Calculated properties

r2SCAN predicts that Ba2Cu2Cr2TeS5 (space group Pm) has a bulk modulus B0 of 58 GPa.
HSE06 gives Na5Ce3O8 (space group R-3m) a computed lowest direct bandgap of 0.33 eV.